DFT results

compound & space group & theory & volume [Å^3/atom] \\
\hline
BiScS$_2$ & P2/c & r2SCAN+rVV10 & 24.4 \\